Task: estimate the r²SCAN result for gold indium antimonide (Au<sub>2</sub>InSb) (R-3m).
Answer: optical reflectivity R at 450 nm 78 %, optical reflectivity R at 550 nm 79 %, optical reflectivity R at 633 nm 79 % and optical reflectivity R at 650 nm 80 %